{"formula": "monoclinic Na3Er2TmO6", "sg": "C2/m, No. 12", "xc": "r2SCAN", "average volume per atom [Å3/atom]": 13.3}